| Crystal | Case | Functional | Result |
|---|---|---|---|
| CdSb-type ZnAs | As-site Si | DD-RSH-CAM | trap level E_t − E_v (0/1−) 0.00 eV; trap depth E_c − E_t (0/1−) 0.86 eV |
| monoclinic Ga2O3 | O-site N complexed with O-site N | DFT (r2SCAN) | trap level E_t − E_v (3+/2+) 0.70 eV; trap level E_t − E_v (2+/0) 0.99 eV; trap level E_t − E_v (0/2−) 2.74 eV |